Crystal & Space group & Theory & Free path beyond which half of the heat is carried at 300 K by the Boltzmann equation in r2SCAN [nm] & Share of the heat-carrying phonons' scattering that is by four-phonon collisions at 300 K by the Boltzmann equation in r2SCAN [%] \\
\hline
rhombohedral Ca6FeN5 & R3c & DFT-r2SCAN & 7.9 & 8.0 \\